KMnTe₂ in No. 119 by r2SCAN+rVV10 -> nearest neighbours (Mn–Te) 2.65 Å, nearest neighbours (K–Te) 3.63 Å
AgSiF₅ in No. 15 by r2SCAN meta-GGA -> nearest neighbours (Si–F) 1.66 Å, nearest neighbours (Ag–F) 2.53 Å